Simulation summary

1. Nb2Mn3Pt (space group R-3m): r2SCAN meta-GGA electrons per atom (filled shells, Nb 4d) 4.4, band centre from the Fermi level (filled shells, Nb 4d) -1.91 eV, electrons per atom (filled shells, Mn 3d) 5.6, band centre from the Fermi level (filled shells, Mn 3d) -2.93 eV, electrons per atom (filled shells, Pt 5d) 8.8, band centre from the Fermi level (filled shells, Pt 5d) -4.62 eV
2. Ba6Rh2AsBr3 (space group C2/m): r²SCAN+rVV10 electrons per atom (filled shells, Ba 5p) 6.0, band centre from the valence band top (filled shells, Ba 5p) -13.08 eV, electrons per atom (filled shells, Rh 4d) 9.2, band centre from the valence band top (filled shells, Rh 4d) -0.69 eV, electrons per atom (filled shells, As 4s) 1.8, band centre from the valence band top (filled shells, As 4s) -8.63 eV
3. YMn2Ge2 (space group I4/mmm): r2SCAN meta-GGA electrons per atom (filled shells, Ge 4p) 3.4, band centre from the Fermi level (filled shells, Ge 4p) -3.37 eV
4. Cs4CeY3Se8 (space group R-3m): r²SCAN+rVV10 electrons per atom (filled shells, Se 4p) 4.9, band centre from the valence band top (filled shells, Se 4p) -2.84 eV
5. PdCuZnIn (space group F-43m): r2SCAN meta-GGA electrons per atom (filled shells, Pd 4d) 9.5, band centre from the Fermi level (filled shells, Pd 4d) -3.48 eV, electrons per atom (filled shells, Cu 3d) 9.8, band centre from the Fermi level (filled shells, Cu 3d) -3.33 eV, electrons per atom (filled shells, Zn 3d) 10, band centre from the Fermi level (filled shells, Zn 3d) -7.69 eV
6. Na3Ac2BiS6 (space group C2/m): r²SCAN+rVV10 electrons per atom (filled shells, S 3p) 4.8, band centre from the valence band top (filled shells, S 3p) -1.34 eV
7. Co4AlGe (space group Pmc2_1): r2SCAN meta-GGA electrons per atom (filled shells, Ge 4p) 3.1, band centre from the Fermi level (filled shells, Ge 4p) -4.84 eV
8. YScNiIr (space group F-43m): r2SCAN meta-GGA electrons per atom (filled shells, Y 4d) 2.3, band centre from the Fermi level (filled shells, Y 4d) -2.82 eV, electrons per atom (filled shells, Sc 3d) 1.8, band centre from the Fermi level (filled shells, Sc 3d) -2.46 eV, electrons per atom (filled shells, Ni 3d) 8.9, band centre from the Fermi level (filled shells, Ni 3d) -1.76 eV
9. Y2W4Al3C3 i-MAX phase: r2SCAN meta-GGA electrons per atom (filled shells, Y 4d) 2.2, band centre from the Fermi level (filled shells, Y 4d) -2.87 eV, electrons per atom (filled shells, W 5d) 4.8, band centre from the Fermi level (filled shells, W 5d) -3.43 eV, electrons per atom (filled shells, Al 3p) 2.4, band centre from the Fermi level (filled shells, Al 3p) -3.28 eV
10. Y2Ni4Ge3P (space group P4mm): r2SCAN meta-GGA electrons per atom (filled shells, Ge 4p) 3.1, band centre from the Fermi level (filled shells, Ge 4p) -3.72 eV, electrons per atom (filled shells, P 3p) 3.8, band centre from the Fermi level (filled shells, P 3p) -4.85 eV
11. Rb2KSnBr5 (space group Cmc2_1): r²SCAN+rVV10 electrons per atom (filled shells, Sn 5p) 1.5, electrons per atom (filled shells, Br 4p) 5.6, band centre from the valence band top (filled shells, Br 4p) -2.31 eV
12. Sr2Mg2Zn15 (space group R-3m): r2SCAN meta-GGA electrons per atom (filled shells, Zn 3d) 10, band centre from the Fermi level (filled shells, Zn 3d) -7.60 eV
13. Sc2Ru2In (space group Immm): r2SCAN meta-GGA electrons per atom (filled shells, In 5p) 2.3, band centre from the Fermi level (filled shells, In 5p) -2.82 eV
14. Ba4PtTi2O10 (space group Cmce): r2SCAN meta-GGA electrons per atom (filled shells, Ba 5p) 5.9, band centre from the valence band top (filled shells, Ba 5p) -11.30 eV, electrons per atom (filled shells, Pt 5d) 7.6, band centre from the valence band top (filled shells, Pt 5d) -3.73 eV, electrons per atom (filled shells, Ti 3d) 2.0, band centre from the valence band top (filled shells, Ti 3d) -3.47 eV
15. Na2PdP2O7 (space group C2/c): r2SCAN meta-GGA electrons per atom (filled shells, Pd 4d) 8.6, band centre from the valence band top (filled shells, Pd 4d) -1.36 eV, electrons per atom (filled shells, P 3p) 1.1, band centre from the valence band top (filled shells, P 3p) -6.29 eV, electrons per atom (filled shells, O 2p) 5.0, band centre from the valence band top (filled shells, O 2p) -3.98 eV
16. C14H14IN3O2 (space group P-1): r²SCAN+rVV10 electrons per atom (filled shells, N 2p) 3.0, band centre from the valence band top (filled shells, N 2p) -4.85 eV, electrons per atom (filled shells, I 5p) 4.8, band centre from the valence band top (filled shells, I 5p) -2.25 eV